Calculated properties

PBEsol+DMFT run on Ti2HfIn (Cmmm) finished: Sommerfeld coefficient = 14.648 mJ/(mol K²)
PET-OMAD-S (machine-learned potential) run on half-Heusler YPtSb finished: mean linear thermal expansivity at room temperature = 9.222 10⁻⁶/K, Grüneisen parameter at room temperature = 1.704, constant-pressure heat capacity at room temperature = 73.17 J/(mol K), entropy at 298.15 K = 116.40 J/(mol K)